In2O3 in Pbca, (011) surface, ending in half a plane of O over In (out of In2O), InO (out of In2O), half a plane of O and In by DFT (r2SCAN) → position of filled surface states above the valence band edge 0.36 eV, mean tensile surface stress (τ11 + τ22)/2 -0.3 N/m
InSiS3 in P-31m by r²SCAN+SOC → a-axis electrical conductivity per relaxation time σ/τ of the undoped material at 900 K 0.00029 ×10¹⁸ per Ω m s, undoped conductivity σ along lattice vector c divided by scattering time τ at 900 K 0.00031 ×10¹⁸ per Ω m s